Simulation summary

r²SCAN+U predicts that a random alloy of Ca0.375La0.625VO3 (space group Pnma) has a volume of 11.6 Å3/atom.